| crystal | symmetry | case | functional | remark | result | experiment |
|---|---|---|---|---|---|---|
| chalcopyrite CuAlS$_{2}$ | I$\bar{4}$2d, No. 122 | - | revPBE | - | heat of formation -0.8 eV/atom | - |
| Fe$_{18}$Al$_{20}$Ge | P2/m, No. 10 | double counting: fixed, bands: pbesol, kelvin: 600 | PBEsol+DMFT at 600 K with a fixed double counting | - | share of the density of states projected onto magnetic ions at the poorer gap edge in dynamical mean-field theory (0 if there is no gap or a wide band sets it) 0.00 % | - |
| La$_{2}$OSe$_{2}$ | Ibam, No. 72 | - | PBEsol | - | softest optical mode frequency at q = 0 (negative if unstable) 81.10 cm^-1 | - |
| Ta$_{2}$NiAl$_{3}$ | P6$_{3}$/mmc, No. 194 | - | EAM (force field) | doubtful: it relaxed to a cell whose proportions differ from the given one's by over 8% | elastic tensor component C$_{44}$ 29.15 GPa; isotropic Poisson ratio (VRH) 0.374; isotropic aggregate V$_{P}$ 4.403 km/s; polycrystalline transverse sound velocity 1.974 km/s; Debye temperature from elastic wave velocities 263.3 K | - |
| β-SrAl$_{2}$O$_{4}$ | P6$_{3}$, No. 173 | magnesium replacing aluminum, site 6c at 0.02 0.34 0.7 | r2SCAN with HSE06 band edges | - | number of unpaired electrons (q = +1) 0.00; number of unpaired electrons (q = 0) 1; number of unpaired electrons (q = -1) 0.00 | - |
| B2 NbRu | Pm-3m | - | LDA | - | density of electronic states g(E) within roughly 0.2 eV on either side of the Fermi level 1.546 states/eV per atom; mean Fermi speed 3.375 10⁵ m/s | - |
| Ca$_{2}$Pd$_{2}$Sn | C2/c, No. 15 | (010) surface plane | r2SCAN | - | surface formation energy 0.9 J/m^2 | - |
| ScRh$_{2}$Sn | I4/mmm, No. 139 | - | r2SCAN | - | DOS at the Fermi level (SOC included) 0.30 per eV per atom | - |
| Mg2HfZr3N6 | C2/m | - | r2SCAN | - | volume per atom 12 Å³ per atom | - |
| tetragonal YNbO4 | I41/a | - | PBEsol | - | low-frequency dielectric constant 21 | - |
| ScZrCoZn | P4mm, No. 99 | +3% shear strain between [001] and [100] | PBEsol+SOC | - | density of electronic states g(E) within roughly 0.2 eV on either side of the Fermi level 0.816 states/eV per atom; maximum atom-resolved spin moment 0.795 μB; maximum absolute local orbital moment 0.040 μB | - |
| TlSO3F | #62 | - | r2SCAN | - | Tl 6s orbital occupancy per atom 1.9; band center ε_6s − E$_{VBM}$ of occupied Tl states -1.59 eV; Tl 6p orbital occupancy per atom 0.4; band center ε_6p − E$_{VBM}$ of occupied Tl states -3.97 eV; S 3p orbital occupancy per atom 1.3; band center ε_3p − E$_{VBM}$ of occupied S states -6.02 eV | - |
| BaIrO$_{3}$ | Pm$\bar{3}$m, No. 221 | - | BLYP | - | heat of formation -1.6 eV/atom | - |
| BiAsO$_{4}$ | I4$_{1}$/a, No. 88 | - | r2SCAN | - | ρ 7.60 g/cc; E$_{hull}$ (compound itself excluded from the hull) -136 meV/atom; cohesion energy 4.14 eV/atom | density = 7.64 g/cm³ (tetrarooseveltite, scheelite type, from X-ray cell) |
| Cs$_{2}$Sc$_{3}$O$_{2}$N$_{2}$ | P$\bar{3}$m1, No. 164 | - | r2SCAN+rVV10 | - | volume per atom 31 Å³ per atom | - |
| Nb$_{3}$WAl$_{2}$ | P4/mmm, No. 123 | - | HSE06 | - | density of electronic states g(E) within roughly 0.4 eV on either side of the Fermi level 0.572 states/eV per atom; highest Γ-point phonon frequency of the simulation cell 334.5 cm^-1 | - |
| B2 YAu | - | - | r2SCAN | - | PDOS(E$_{F}$) of yttrium 4d orbitals per eV per atom of Y 0.63; PDOS(E$_{F}$) of gold 5d orbitals per eV per atom of Au 0.076 | - |
| wurtzite ZnO | P6$_{3}$mc, No. 186 | lithium replacing zinc complexed with sulfur replacing oxygen | r2SCAN | - | metastable acceptor ionization energy (0/-) 0.20 eV | - |
| Sr$_{2}$Ir$_{4}$InSb$_{3}$ | C222, No. 21 | tin replacing antimony (4-fold site), 1 in 9 | HSE06 | - | density of electronic states g(E) within roughly 0.4 eV on either side of the Fermi level 0.427 states/eV per atom | - |
| La$_{2}$Pt$_{4}$ZnSn$_{3}$ | P$\bar{4}$m2, No. 115 | - | r2SCAN | - | DOS at the Fermi level (SOC included) 0.52 per eV per atom | - |
| Zr$_{2}$FeIn | P4/mmm, No. 123 | - | r2SCAN | - | optical dielectric constant (real part, 633 nm) 7.0; ε$_{2}$ at 633 nm 25 | - |
| Mg$_{4}$Hg$_{2}$Te$_{5}$S | P1, No. 1 | - | PET-OMAD-S (machine-learned potential) | - | bulk modulus B$_{0}$ 38 GPa | - |
| corundum-type In$_{2}$S$_{3}$ | - | indium interstitial | HSE06 | further charges may be stable | (3+/2+) charge transition level above the VBM 1.35 eV; (3+/2+) charge transition level below the CBM 0.04 eV; (2+/+) charge transition level above the VBM 1.37 eV; (2+/+) charge transition level below the CBM 0.02 eV; (+/0) charge transition level above the VBM 1.39 eV; donor ionization energy (+/0) 0.00 eV | - |
| melt-quenched amorphous O$_{0.6667}$Hf$_{0.3333}$ | - | - | r2SCAN+rVV10 | a learned potential made the glass | high-frequency relative permittivity (ε$_{∞}$) 4.40; ε(0) 19.2 | - |